DFT results

Task: estimate the DFT-r2SCAN result for barium pentatitanate (P2₁/c).
Answer: static dielectric constant 49.3
When BaTi5O11 (P21/c) is measured, the static permittivity is 41 (ceramic, microwave frequency, hot pressed at 1050 C).

Q: What does r2SCAN and r2SCAN+rVV10 give for Zn₃Cs₂S₄ (Ibam)?
A: The static dielectric constant is 8.6.

Task: estimate the PBEsol+D4 result for magnesium selenide (P4₂/mnm) (under biaxial strain of +1.6% in the (100) plane).
Answer: static dielectric constant 7.4

Task: estimate the DFT-r2SCAN result for CsUO3Br (P21/m) (+3% uniaxial strain along [010]).
Answer: static dielectric constant 10.3